Crystal  Symmetry  Method  Result
tetragonal SnBi  P4/nmm, tetragonal  r2SCAN+rVV10  real part ε_1 of the complex permittivity for 633 nm light -9.3; optical dielectric constant (imaginary part, 633 nm) 31
hexagonal GeVS₂  P6₃/mmc, hexagonal  r2SCAN  resistivity–mean free path product along the worst axis 60.5 ×10⁻¹⁶ Ω m²
monoclinic TlGeF₅  C2/c, monoclinic  r2SCAN  EFG tensor eigenvalue V_zz for Tl -0.98 ×10²¹ V/m²; asymmetry parameter η of the Tl EFG tensor 0.96; EFG tensor eigenvalue V_zz for Ge 15.6 ×10²¹ V/m²; asymmetry parameter η of the Ge EFG tensor 0.03; absolute value of the nuclear quadrupole coupling constant of germanium 73.9 MHz; highest nuclear quadrupole resonance frequency of germanium 12.3 MHz
orthorhombic La₂Mg₄IrPd  Amm2, orthorhombic  r2SCAN  intensity reflection coefficient at 450 nm 53 %; intensity reflection coefficient at 550 nm 56 %; intensity reflection coefficient at 633 nm 57 %; intensity reflection coefficient at 650 nm 57 %